Computed values

Crystal; Symmetry; Theory; Remark; Result
SnGe; F-43m; PET-OMAD-S (machine-learned potential); -; unit cell volume (8 atoms) 228.0 Å³
AgMnO2; C2/m, no. 12; DFT-PBEsol; not the ground state; unit cell volume (Z = 2) 97.55 Å³
HfTi2S3; P-62c; DFT-r2SCAN; -; "unit cell volume 188.5 Å³; number of atoms in the cell 12"
BiInSe2Te; R3m, no. 160; PET-MAD-S 1.6+D3(BJ) (machine-learned potential); -; unit cell volume (hexagonal axes, 15 atoms) 432.9 Å³
CuScS2; I-42d, no. 122; AM05; -; "unit cell volume 327.0 Å³; number of formula units Z 4; volume per atom 20.44 Å³"
Sr2PdAl2Ga; P-6m2; DFT-PBEsol; -; unit cell volume (6 atoms) 151.0 Å³
Ni15Cu4Ga; P4/mmm, no. 123; DFT-PBE; -; "unit cell volume 222.2 Å³; number of atoms in the cell 20"
MnFePdNi5; P4/mmm, no. 123; MACE-MPA-0 (machine-learned potential); -; "unit cell volume 95.95 Å³; number of atoms in the cell 8"
ZrNbTa2Ge2; P4mm; DFT (LDA); -; "unit cell volume 102.7 Å³; number of formula units Z 1"
Tb2CoAl10; I4/mmm, no. 139; DFT-PBE; -; "unit cell volume (26 atoms) 490.6 Å³; volume per atom 18.87 Å³"
MgCdSeS; P3m1, no. 156; r²SCAN+rVV10; -; unit cell volume (4 atoms) 101.9 Å³
ordered Ba0.5Sr0.5F; C2/m, no. 12; DFT-PBEsol; -; "unit cell volume 219.6 Å³; number of atoms in the cell 8; volume per atom 27.45 Å³"